r²SCAN+rVV10 gives CsTbSiS4 (P212121) (at 600 K) a lattice component of thermal conductivity (κ_l) of 0.58 W/m·K, a κ_lat without phonon-isotope scattering of 0.59 W/m·K, a lattice thermal conductivity of a polycrystal with 100 nm grains of 0.53 W/m·K, a lattice thermal diffusivity of 0.39 mm²/s, a ρc_v of 1.51 MJ/(m³ K) and an anharmonic phonon linewidth as a percentage of phonon frequency (weighted by heat capacity) of 4.6. r²SCAN+U predicts that trigonal K3MnRe2O9 (P-3m1, No. 164) has an average volume of potassium atoms by Bader partitioning of 15.7 Å3, an average volume of manganese atoms by Bader partitioning of 9.4 Å3, an average volume of rhenium atoms by Bader partitioning of 9.1 Å3 and an average volume of oxygen atoms by Bader partitioning of 12.6 Å3. r2SCAN meta-GGA gives tetragonal ScPd6Sb (P4/mmm, No. 123) a maximum phonon energy of 27 meV. PBEsol on HSE06 bands with spin–orbit coupling gives rhombohedral sodium diselenide (R3m, No. 160) a 300 K electron mobility averaged over x, y and z of 76.03 cm2/V·s, an electron mobility in the ab plane at 300 K of 61.74 cm2/V·s and a μ_n (∥ c, T = 300 K) of 104.6 cm2/V·s. r2SCAN meta-GGA gives tetragonal La2Cu2Ag (P4/mbm, No. 127) a shear modulus of 13.8 GPa, a tensile modulus of 38.4 GPa, a Poisson coefficient of 0.39, a ρ of 7.30 g cm⁻³, a bulk modulus B of 59.6 GPa and a universal elastic anisotropy index of 1.9. r2SCAN meta-GGA gives Mo5B2P (I4/mcm) an a-axis resistivity at 300 K of 49 μΩ-cm and a ρ (I ∥ c) at 300 K of 48 μΩ-cm. r²SCAN with spin–orbit coupling gives free carriers (electrons) in orthorhombic zirconium triselenide (Cmcm, No. 63) (remark: The undoped crystal's own electrons and holes change the coefficient by 10 μV/K or more up to 10¹⁸ per cm³ at 600 K and up to 10¹⁹ at 900 K, and the second set's often at heavier doping and lower temperature too. Those values hang on the gap, and on giving electrons and holes the same relaxation time. r2SCAN usually makes a gap too narrow) a S at carrier concentration 1e+18 cm⁻³ and T = 900 K of -238 uV/K, a S at carrier concentration 1e+19 cm⁻³ and T = 900 K of -339 uV/K, a S at carrier concentration 1e+20 cm⁻³ and T = 900 K of -291 uV/K and a S at carrier concentration 1e+21 cm⁻³ and T = 900 K of -123 uV/K. r²SCAN+rVV10 predicts that monoclinic NbTeI3 (P2/c, No. 13) has a shear modulus of 6.2 GPa, a tensile modulus of 16.4 GPa, a Poisson coefficient of 0.33, a ρ of 5.59 g cm⁻³, a bulk modulus B of 15.9 GPa and a universal elastic anisotropy index of 8.9. HSE06 hybrid DFT predicts that O 1s core electrons in orthorhombic lanthanum tantalate has a core-level binding energy referenced to the VBM of 526.31 eV. r²SCAN+rVV10 predicts that Cs2AgAlCl6 (P-3m1) has an E above hull of 20 meV atom⁻¹, a cohesive energy of 3.51 eV/atom and a ρ of 3.64 g cm⁻³. r²SCAN+U gives trigonal TlPbCeBr6 (P-31c, No. 163) an absolute value of eQV_zz/h at the bromine nucleus of 82.0 MHz and a highest ν_NQR(Br) of 43.3 MHz. HSE06 hybrid DFT gives monoclinic Mo2O2(PO4)(P2O7) (Cc, No. 9) a computed E_g^dir of 1.57 eV. HSE06 with spin–orbit coupling predicts that p-type carriers in tetragonal Cu4HfTe4 (I-42m, No. 121) has a highest power factor normalised by the relaxation time at 300 K of 14 ×10¹⁰ W/(m K² s), a highest power factor normalised by the relaxation time at 600 K of 38 ×10¹⁰ W/(m K² s) and a highest power factor normalised by the relaxation time at 900 K of 56 ×10¹⁰ W/(m K² s). HSE06 hybrid DFT predicts that a Te_S center (site 1 of 3) in monoclinic Mg2Zn2S3Se (Pm, No. 6) (on 1 of 12 sublattice sites) has a lattice parameter a of 6.531 Å, a b-axis length of 4.010 Å, a c of 6.930 Å, an avg. dopant–NN distance (4 neighbors) of 2.652 Å and a per-atom volume change ΔV/V_0 of 2.427 %. r²SCAN with spin–orbit coupling gives rhombohedral Zn3InGaO6 (R3m, No. 160) an undoped thermopower at 900 K with ∇T along a of -652 uV/K and a Seebeck tensor component S_cc at 900 K without doping of -908 uV/K. r²SCAN+rVV10 predicts that monolayer ZrSe2 stacked on monolayer WS2 has an areal binding energy of 15.8 meV Å⁻², an interface spacing of 3.40 Å and an interfacial dipole of 0.0583 eV.